At the HSEsol level, Cs₂Ba₃GeCl₄ [Immm, #71] shows a unit cell volume (20 atoms) of 750.4 Å³. According to r2SCAN+rVV10, Ge3C [P3m1] has a unit cell volume (Z = 1) of 68.50 Å³ and a volume per atom of 17.13 Å³. At the r2SCAN level, Mn₆FeGe₂ [P4₂/mnm, #136] shows a unit cell volume (18 atoms) of 246.6 Å³ and a volume per atom of 13.70 Å³. According to r2SCAN+rVV10, NaAgMgSiO4 [Pc] has a unit cell volume of 201.9 Å³ and a number of formula units Z of 2. At the TM level, SrSc₂HfO₆ [R3̄, #148] shows a unit cell volume (hexagonal axes, 30 atoms) of 453.8 Å³. At the r2SCAN level, Y₃RuIn [Fmmm, #69] shows a unit cell volume (40 atoms) of 1022 Å³. At the r2SCAN level, NaAuGe₃ [I4mm, #107] shows a unit cell volume of 207.7 Å³ and a number of formula units Z of 2. According to PBEsol, BaOsGeO6 [P312] has a unit cell volume (9 atoms) of 129.4 Å³ and a volume per atom of 14.38 Å³. According to HISS, Fe₅Ru₄Si₃ [Imm2, #44] has a unit cell volume of 296.0 Å³ and a number of atoms in the cell of 24. At the SevenNet-l3i5 (machine-learned potential) level, BaSr₃O₃ [Ima2, #46] shows a unit cell volume of 790.6 Å³, a number of formula units Z of 4 and a volume per atom of 28.23 Å³. According to r2SCAN, Ga8Al7PbAs16 [Fmm2] has a unit cell volume (Z = 8) of 5985 Å³. At the LDA level, Cs₃HI₂ [P4/mmm, #123] shows a unit cell volume (6 atoms) of 300.0 Å³. At the PBEsol level, AlBAs₂ [P4̄m2, #115] shows a unit cell volume of 72.13 Å³ and a number of atoms in the cell of 4. According to r2SCAN+rVV10, potassium hexachloroniobate(IV) [P4/mnc, #128] has a unit cell volume of 473.6 Å³, a number of atoms in the cell of 18 and a volume per atom of 26.31 Å³. According to HISS, K2ZnGeCl6 [R3] has a unit cell volume (hexagonal axes) of 1003 Å³ and a number of formula units Z of 3. At the r2SCAN level, Ta₇C [C2/m, #12] shows a unit cell volume of 792.0 Å³ and a number of atoms in the cell of 48.